DFT results

With r2SCAN shifted to the HSE06 gap, we obtain for KSbClF3 (space group Pbca) a direct absorption edge (α = 1 μm⁻¹) of 5.86 eV, a computed absorption onset relative to the band gap of 0.03 eV, a direct absorption edge (α = 10 μm⁻¹) of 5.88 eV, an absorption coefficient at 589 nm from direct transitions of 0.00 per μm and an ideal solar conversion efficiency of a 0.5 micron thick PV cell without phonon-assisted absorption of 0.0 %.
Calculations on La2ZnPtO6 (space group P2_1/c) with r2SCAN shifted to the HSE06 gap yield a direct absorption edge (α = 1 μm⁻¹) of 3.81 eV, a computed absorption onset relative to the band gap of 0.46 eV, a direct absorption edge (α = 10 μm⁻¹) of 4.09 eV, an absorption coefficient at 589 nm from direct transitions of 0.00 per μm and an ideal solar conversion efficiency of a 0.5 micron thick PV cell without phonon-assisted absorption of 0.5 %.
Calculations on La3CuSnS7 (space group P63) with r2SCAN shifted to the HSE06 gap yield a direct absorption edge (α = 1 μm⁻¹) of 3.11 eV, a computed absorption onset relative to the band gap of 0.23 eV, a direct absorption edge (α = 10 μm⁻¹) of 3.39 eV, an absorption coefficient at 589 nm from direct transitions of 0.00 per μm and an ideal solar conversion efficiency of a 0.5 micron thick PV cell without phonon-assisted absorption of 3.4 %.
With r2SCAN+rVV10 shifted to the HSE06 gap, we obtain for Cs2Mg(SCN)4·2H2O (space group C2/c) a direct absorption edge (α = 1 μm⁻¹) of 5.15 eV, a computed absorption onset relative to the band gap of 0.04 eV, a direct absorption edge (α = 10 μm⁻¹) of 5.55 eV, an absorption coefficient at 589 nm from direct transitions of 0.00 per μm and an ideal solar conversion efficiency of a 0.5 micron thick PV cell without phonon-assisted absorption of 0.0 %.
Calculations on LiH4IO6·H2O (space group P-1) with r2SCAN+rVV10 shifted to the HSE06 gap yield a direct absorption edge (α = 1 μm⁻¹) of 5.24 eV, a computed absorption onset relative to the band gap of 0.54 eV, a direct absorption edge (α = 10 μm⁻¹) of 5.83 eV, an absorption coefficient at 589 nm from direct transitions of 0.00 per μm and an ideal solar conversion efficiency of a 0.5 micron thick PV cell without phonon-assisted absorption of 0.0 %.
With r2SCAN shifted to the HSE06 gap, we obtain for BaCrO4 (space group P2_1/c) a direct absorption edge (α = 1 μm⁻¹) of 4.41 eV, a computed absorption onset relative to the band gap of 0.04 eV, a direct absorption edge (α = 10 μm⁻¹) of 4.53 eV, an absorption coefficient at 589 nm from direct transitions of 0.00 per μm and an ideal solar conversion efficiency of a 0.5 micron thick PV cell without phonon-assisted absorption of 0.0 %.
Calculations on C15H14ClN (space group Cc) with r2SCAN+rVV10 shifted to the HSE06 gap yield a direct absorption edge (α = 1 μm⁻¹) of 3.42 eV, a computed absorption onset relative to the band gap of 0.03 eV, a direct absorption edge (α = 10 μm⁻¹) of 3.46 eV, an absorption coefficient at 589 nm from direct transitions of 0.00 per μm and an ideal solar conversion efficiency of a 0.5 micron thick PV cell without phonon-assisted absorption of 1.4 %.
Calculations on RbPCl6 (space group C2/c) with r2SCAN+rVV10 shifted to the HSE06 gap yield a direct absorption edge (α = 1 μm⁻¹) of 3.50 eV, a computed absorption onset relative to the band gap of 0.18 eV, a direct absorption edge (α = 10 μm⁻¹) of 4.23 eV, an absorption coefficient at 589 nm from direct transitions of 0.00 per μm and an ideal solar conversion efficiency of a 0.5 micron thick PV cell without phonon-assisted absorption of 1.2 %.